Simulation summary

r²SCAN+rVV10 run on KPrS2 (R-3m), at 300 K finished: percentage ratio of third-order to harmonic forces under classical thermal sampling = 21, four-phonon percentage of the total scattering rate of heat-carrying phonons = 8, percentage of lattice thermal conductivity from wave-like tunnelling = 2
r²SCAN+rVV10 run on C13H9N7O8S2Zn (C2/c, no. 15) finished: electric field gradient Vzz at Zn = 5.61 ×10²¹ V/m², asymmetry parameter of the electric field gradient at Zn = 0.86, absolute value of eQV_zz/h at the zinc nucleus = 16.6 MHz, Zn NQR frequency ν_NQR (highest line) = 4.48 MHz, electric field gradient Vzz at S = 17.1 ×10²¹ V/m², asymmetry parameter of the electric field gradient at S = 0.57
r2SCAN meta-GGA run on Rb4SiO4 (P-1, no. 2) finished: energy above hull (E_hull) = 0.0 meV atom⁻¹, crystal binding energy relative to isolated atoms = 4.26 eV/atom, mass density = 4.00 g cm⁻³
r2SCAN meta-GGA run on Ba2Ag5Al5 (Pmmm, no. 47) finished: 5p orbital population per Ba atom (occupied states) = 6.0, barycentre of the filled part of the Ba 5p band referenced to the Fermi energy = -13.37 eV, 4d orbital population per Ag atom (occupied states) = 9.8, barycentre of the filled part of the Ag 4d band referenced to the Fermi energy = -5.26 eV, 3p orbital population per Al atom (occupied states) = 2.6, barycentre of the filled part of the Al 3p band referenced to the Fermi energy = -2.73 eV
r2SCAN meta-GGA run on AgAu9In2 (P4/mmm, no. 123), neutral Ag vacancy defect, Ag-rich finished: formation energy of the unrelaxed defect = 0.78 eV, change in total magnetic moment = 0.0 Bohr magnetons
r2SCAN meta-GGA run on MgPtZn11 (C2/m, no. 12) finished: reflectivity for light of wavelength 450 nm = 73 %, reflectivity for light of wavelength 550 nm = 74 %, reflectivity for light of wavelength 633 nm = 75 %, reflectivity for light of wavelength 650 nm = 75 %
r²SCAN+U run on Cu2NiO3 (Pmmn), at 300 K finished: lattice thermal conductivity κL in the a direction = 24 W m-1 K-1, κL along b = 20 W m-1 K-1, c-axis lattice thermal conductivity = 15 W m-1 K-1
r2SCAN meta-GGA run on ZrTi2Ni3As (Cmcm) finished: theoretical energy gap = 0.00 eV